Calculated properties

At the PBEsol level, GeScInSe4 (I-4m2) shows a unit-cell volume (14 atoms) of 329.1 Å³ and a volume per atom of 23.50 Å³.
At the r2SCAN level, Y2Si2S7 (C2/m) shows a unit-cell volume (22 atoms) of 538.4 Å³.
At the r2SCAN+U level, Ca2NiIrO6 (P21/c) shows a unit-cell volume of 227.0 Å³ and a number of atoms in the cell of 20.
According to PBE+D3(BJ), WMoTe2Se2 (Pm) has a unit-cell volume (12 atoms) of 264.3 Å³ and a volume per atom of 22.03 Å³.
At the PBEsol level, Mn6PtNiN2 (P4/mmm) shows a unit-cell volume (Z = 1) of 101.2 Å³.
At the r2SCAN+rVV10 level, Mn3(NH3)S3 (P21/m) shows a unit-cell volume of 266.2 Å³, a number of formula units Z of 2 and a volume per atom of 13.31 Å³.
According to PBE, hcp Ir (P63/mmc) has a unit-cell volume (2 atoms) of 29.07 Å³ and a volume per atom of 14.54 Å³.
At the r2SCAN level, FeNi2 (P4/mmm) shows a unit-cell volume of 131.2 Å³ and a number of atoms in the cell of 12.
According to r2SCAN, Ca3ZnZr2Ti2O12 (P42) has a unit-cell volume of 468.8 Å³ and a number of formula units Z of 2.
According to optPBE-vdW, Ta3Nb3As3Sb2P (C2) has a unit-cell volume (24 atoms) of 453.8 Å³ and a volume per atom of 18.91 Å³.
According to HSE06+D3, (NF3)(CF4) (Pc) has a unit-cell volume (Z = 2) of 285.5 Å³ and a volume per atom of 15.86 Å³.
At the r2SCAN level, CuAu2 (I4/mmm) shows a unit-cell volume of 93.42 Å³, a number of atoms in the cell of 6 and a volume per atom of 15.57 Å³.
At the rigid-ion Morse (force field) level, Ba2TiSnO6 (P4/mmm) shows a unit-cell volume of 134.4 Å³ and a number of atoms in the cell of 10.
At the PET-MAD-S 1.6 (machine-learned potential) level, CO2 (C2) shows a unit-cell volume (Z = 8) of 217.7 Å³ and a volume per atom of 9.073 Å³.
At the r2SCAN level, Al5NP4 (Imm2) shows a unit-cell volume (20 atoms) of 361.5 Å³ and a volume per atom of 18.08 Å³.
According to rVV10, C16H8F6O6S2 (P-1) has a unit-cell volume (Z = 1) of 422.8 Å³.
According to PBE, TaNbS5 (I4mm) has a unit-cell volume of 482.6 Å³, a number of formula units Z of 2 and a volume per atom of 34.47 Å³.
According to r2SCAN, NaGd2Al3Si2O12 (I41/acd) has a unit-cell volume of 1706 Å³ and a number of formula units Z of 8.
At the SOGGA11 level, Hf2TiSnZn2N2 (Amm2) shows a unit-cell volume (Z = 2) of 249.5 Å³.
According to CHGNet 0.3.0 (machine-learned potential), tetragonal ZrO2 has a unit-cell volume of 70.25 Å³ and a number of atoms in the cell of 6.
According to MS0, SiO2 (P21) has a unit-cell volume of 184.3 Å³ and a number of formula units Z of 4.
At the GFN1-xTB (tight binding) level, GeSi2 (C2/m) shows a unit-cell volume (Z = 4) of 273.0 Å³.
At the rVV10 level, WMo3Te8 (Imm2) shows a unit-cell volume of 638.3 Å³ and a number of formula units Z of 2.
According to r2SCAN, Ca2Zn4SnGe3 (P-4m2) has a unit-cell volume of 201.4 Å³, a number of formula units Z of 1 and a volume per atom of 20.14 Å³.